Computed values

Crystal & Space group & Method & Largest longitudinal e [C/m²] & Largest longitudinal d [pC/N] & Largest shear d [pC/N] & Size of hydrostatic d [pC/N] & Largest longitudinal g [mV m/N] & Largest thickness coupling k2 [%] \\
\hline
AlBiPt₂Zr₂ & I4̄2d & r²SCAN & 0.04 & 0.3 & 1.0 & 0.0 & 1.5 & 0.0 \\